When SrZrO3 (Pnma) is calculated with r2SCANh, of the electrons alone, at long wavelengths, the birefringence Δn is 0.008 and the refractive index (RI) is 2.012.

When Cs<sub>3</sub>PO<sub>4</sub> (cesium orthophosphate) (Pnma) is calculated with r2SCAN, of the electrons alone, at long wavelengths, the birefringence Δn is 0.011 and the refractive index (RI) is 1.644.

When BiNaTe<sub>2</sub> (I4<sub>1</sub>/amd) is calculated with r2SCAN, of the electrons alone, at long wavelengths, the birefringence Δn is 2.887 and the refractive index (RI) is 5.841.

When chalcopyrite zinc germanium diphosphide (I-42d) is calculated with r2SCAN, of the electrons alone, at long wavelengths, the birefringence Δn is 0.037 and the refractive index (RI) is 3.249. In the lab, it shows a size of the birefringence of 0.04 (at 10600 nm) and a refractive index of 3.09 (chalcopyrite).

When Al<sub>2</sub>MgSiAs<sub>4</sub> (Pc) is calculated with r2SCANh, of the electrons alone, at long wavelengths, the birefringence Δn is 0.050 and the refractive index (RI) is 2.841.

When VO<sub>2</sub>F (vanadium dioxide fluoride) (Cmcm) is calculated with r2SCAN+U, of the electrons alone, at long wavelengths, the birefringence Δn is 0.761 and the refractive index (RI) is 1.956.

When CaAl<sub>2</sub>O<sub>4</sub> (calcium monoaluminate) (P2<sub>1</sub>) is calculated with r2SCAN, of the electrons alone, at long wavelengths, the birefringence Δn is 0.014 and the refractive index (RI) is 1.669. Experimentally, CaAl2O4 (P21/c) has a size of the birefringence of 0.02 (single crystal, at 589 nm) and a refractive index of 1.643 (at 589 nm, single value).